## zinc niobium selenide (ZnNb$_2$Se$_6$) [P4$_2$/mnm]
DFT (PBE) results
volume of the unit cell: 429.9 Å³
number of formula units Z: 2

## Ca$_2$Ge(PO$_4$)$_2$·2H$_2$O [P$\bar{1}$]
DFT (r2SCAN) results
volume of the unit cell: 201.4 Å³
number of formula units Z: 1

## Zr-Fe-Cu compound Zr$_2$Fe$_3$Cu [P6$_3$/mmc]
DFT (r2SCAN) results
volume of the unit cell: 177.1 Å³
number of atoms in the cell: 12
volume per atom: 14.76 Å³

## Cd$_8$TeSe$_4$S$_3$ [Cm]
DFT (PBEsol) results
volume of the unit cell: 882.7 Å³
number of formula units Z: 2

## Ag-Cu-Al compound AgCuAl [P3m1]
optB88-vdW results
volume of the unit cell (Z = 1): 45.66 Å³

## Au-In-Sn compound Au$_8$InSn$_2$ [C2/m]
DFT (PBEsol) results
volume of the unit cell: 408.1 Å³
number of atoms in the cell: 22

## CrRu3Ga2 [P4/mmm]
DFT (r2SCAN) results
volume of the unit cell (Z = 1): 79.98 Å³

## cobalt aluminum oxide (CoAl$_3$O$_6$) [R3]
DFT (r2SCAN) results
volume of the unit cell (hexagonal axes, Z = 3): 255.0 Å³
volume per atom: 8.500 Å³

## lanthanum yttrium sulfide (La$_3$YS$_6$) [P3m1]
SCAN0 results
volume of the unit cell (Z = 1): 258.3 Å³
volume per atom: 25.83 Å³

## Ta-Ni-Ga compound TaNiGa [Cmcm]
MACE-MPA-0 (machine-learned potential) results
volume of the unit cell: 174.0 Å³
number of formula units Z: 4

## Cd$_{12}$Ge$_{17}$B$_8$O$_{58}$ [P$\bar{4}$]
DFT (PBE) results
volume of the unit cell: 1096 Å³
number of formula units Z: 1
volume per atom: 11.54 Å³

## Ac$_2$TeO$_6$ [P321]
DFT (r2SCAN) results
volume of the unit cell: 423.4 Å³
number of formula units Z: 3

## Nb$_4$C$_2$BiS [P$\bar{6}$m2]
DFT (r2SCAN) results
volume of the unit cell: 122.2 Å³
number of atoms in the cell: 8
volume per atom: 15.27 Å³

## hafnium titanium tin nitride (Hf$_2$Ti$_4$Sn$_3$N$_3$) [C2/c]
DFT (r2SCAN) results
volume of the unit cell (Z = 4): 726.7 Å³

## Pt2SSe [P-4m2]
DFT (r2SCAN) results
volume of the unit cell: 80.49 Å³
number of formula units Z: 1

## CuBS$_2$ [I$\bar{4}$2d]
r²SCANh results
volume of the unit cell (Z = 4): 225.0 Å³
volume per atom: 14.06 Å³

## Pt-Ni-Al compound PtNi$_3$Al$_4$ [Im$\bar{3}$m]
hybrid DFT (HSE06) results
volume of the unit cell: 200.8 Å³
number of formula units Z: 2

## strontium ruthenium oxide (SrRuO$_3$) [C2/c]
DFT (r2SCAN) results
volume of the unit cell: 557.2 Å³
number of formula units Z: 8
volume per atom: 13.93 Å³

## sodium mercury antimonide (NaHg$_4$Sb$_3$) [R$\bar{3}$m]
DFT (PBE) results
volume of the unit cell (hexagonal axes, Z = 3): 767.5 Å³
volume per atom: 31.98 Å³

## VCo2 [Immm]
PET-OMat-S (machine-learned potential) results
volume of the unit cell: 68.12 Å³
number of atoms in the cell: 6

## yttrium niobium iridium antimonide (YNbIr$_2$Sb$_2$) [Pmn2$_1$]
DFT (r2SCAN) results
volume of the unit cell (12 atoms): 258.1 Å³

## CaLaCrMoO$_6$ [Pc]
r²SCAN+U results
volume of the unit cell (20 atoms): 239.4 Å³

## Ag-Cu compound AgCu [P3m1]
MACE-MPA-0 (machine-learned potential) results
volume of the unit cell: 60.99 Å³
number of atoms in the cell: 4

## Sr$_2$H$_2$O$_2$ClBr [P3m1]
DFT (r2SCAN) results
volume of the unit cell (8 atoms): 154.8 Å³

## strontium hafnium oxide (Sr$_2$HfO$_4$) [Pbam]
DFT (r2SCAN) results
volume of the unit cell: 207.8 Å³
number of atoms in the cell: 14

## CuP$_2$O$_6$ [C2/c]
DFT (r2SCAN) results
volume of the unit cell: 518.0 Å³
number of atoms in the cell: 36

## Ge2Si [P3m1]
DFT (PBEsol) results
volume of the unit cell (6 atoms): 135.2 Å³

## indium gallium aluminum nitride (In$_2$GaAl$_2$N$_5$) [R3m]
PET-OMAD-S (machine-learned potential) results
volume of the unit cell (hexagonal axes): 378.0 Å³
number of formula units Z: 3

## Ca-Au-Al compound CaAu$_2$Al$_2$ [I4/mmm]
DFT (r2SCAN) results
volume of the unit cell (10 atoms): 202.5 Å³

## scandium tin silicide (ScSn$_3$Si$_4$) [Pm$\bar{3}$m]
PET-OMat-S (machine-learned potential) results
volume of the unit cell: 177.0 Å³
number of atoms in the cell: 8
volume per atom: 22.12 Å³

## LiMn$_2$GeN [P4/mmm]
DFT (r2SCAN) results
volume of the unit cell: 60.30 Å³
number of atoms in the cell: 5
volume per atom: 12.06 Å³

## beta-GaS [P6$_3$/mmc]
MACE-MPA-0+D3(BJ) (machine-learned potential) results
volume of the unit cell (8 atoms): 176.7 Å³